DFT results

Formula & Space group & Method & Remark & Electron mass in the heaviest direction [mₑ] & Hole mass in the heaviest direction [mₑ] \\
\hline
Mn$_{4}$Mg$_{35}$GeO$_{40}$ & C2/m & r2SCAN+U & or more & 50 & 50 \\